[DFT (r2SCAN)] Heusler TiRu2Si: specific heat at 300 K = 0.321 J/(g K)
[DFT (r2SCAN)] orthorhombic lead(II) zirconate: specific heat at 300 K = 0.304 J/(g K)